Simulation summary

MS-PBEl run on triclinic BeZnGe2P2As2 [P1, no. 1] finished: volume of the unit cell = 160.6 Å³, number of atoms in the cell = 8
HSE06 run on tetragonal Na2Pd(CN)4 [I-4, no. 82] finished: volume of the unit cell = 425.3 Å³, number of atoms in the cell = 22
PBEsol run on rhombohedral ZrVN2 [R-3m, no. 166] finished: volume of the unit cell (hexagonal axes, 12 atoms) = 121.1 Å³
PET-OMat-S (machine-learned potential) run on HfZrN2 [P63/mmc] finished: volume of the unit cell = 95.72 Å³, number of formula units Z = 2